First-principles data

When SrPdRuGe2 (I-4m2, tetragonal) is calculated with DFT (PBEsol), the room-temperature resistivity is 17.5 μΩ·cm.
When TaFeP (Pnma, orthorhombic) is calculated with r2SCAN meta-GGA, the room-temperature resistivity is 47.0 μΩ·cm.
We ran r2SCAN meta-GGA on YPdZn (P-62m, hexagonal) and found that its room-temperature resistivity is 56.0 μΩ·cm.
We ran DFT (PBEsol) on Zr2AuZn (I4/mmm, tetragonal) and found that its room-temperature resistivity is 24.7 μΩ·cm.
When Ta5Sb4 (I4/m, tetragonal) is calculated with r2SCAN meta-GGA, the room-temperature resistivity is 46.0 μΩ·cm.
We ran DFT (PBEsol) on Ni3Pt (I4/mmm) and found that its room-temperature resistivity is 4.8 μΩ·cm.
We ran PBEsol+SOC on HfNiAu (I4mm, tetragonal) and found that its room-temperature resistivity is 14.0 μΩ·cm.
When BaLuPd2Ga2 (P-3m1, trigonal) is calculated with DFT (PBEsol), the room-temperature resistivity is 33.5 μΩ·cm.
We ran r2SCAN meta-GGA on MgLu3O (Pm-3m, cubic) and found that its room-temperature resistivity is 35.5 μΩ·cm.
When L10 PtZn is calculated with PBEsol+SOC, the room-temperature resistivity is 3.5 μΩ·cm.
When Au2InGa2 (P63/mmc, hexagonal) is calculated with PBEsol+SOC, the room-temperature resistivity is 14.0 μΩ·cm.
When TiBC (P63/mmc) (on the lattice of ScBC) is calculated with DFT (PBEsol) (remark: doubtful), the room-temperature resistivity is 56.8 μΩ·cm.
When trimolybdenum phosphide (Pm-3n, cubic) is calculated with r2SCAN meta-GGA, the room-temperature resistivity is 21.8 μΩ·cm.
We ran r2SCAN meta-GGA on Zr4RuCu (P4/mmm, tetragonal) and found that its room-temperature resistivity is 24.5 μΩ·cm.
We ran r2SCAN meta-GGA on Zr4C3N (Pm-3m) and found that its room-temperature resistivity is 17.0 μΩ·cm.
When Mg3Pd2AuGa3 (P-62m) is calculated with DFT (PBEsol), the room-temperature resistivity is 14.3 μΩ·cm.
When Zr4CuP (P4/mcc, tetragonal) is calculated with r2SCAN meta-GGA, the room-temperature resistivity is 65.0 μΩ·cm.
When Sr2AgMg (P4/mmm, tetragonal) (on the lattice of Sr2AgZn) is calculated with r2SCAN meta-GGA, the room-temperature resistivity is 19.5 μΩ·cm.
We ran DFT (PBEsol) on Sr2Cu (Fm-3m) (on the lattice of Sr2Rh) (remark: doubtful) and found that its room-temperature resistivity is 69.7 μΩ·cm.
We ran DFT (PBEsol) on Mg3Rh2Ni (Cmmm, orthorhombic) and found that its room-temperature resistivity is 6.0 μΩ·cm.
When ScAg2In (Fm-3m, cubic) is calculated with r2SCAN meta-GGA, the room-temperature resistivity is 20.0 μΩ·cm.
When TiVAl2 (P4/mmm, tetragonal) is calculated with r2SCAN meta-GGA, the room-temperature resistivity is 17.7 μΩ·cm.
When LuCuIn (P-62m, hexagonal) is calculated with r2SCAN meta-GGA, the room-temperature resistivity is 21.0 μΩ·cm.
When RuNiCuAl3 (P4mm, tetragonal) is calculated with DFT (PBEsol), the room-temperature resistivity is 12.6 μΩ·cm.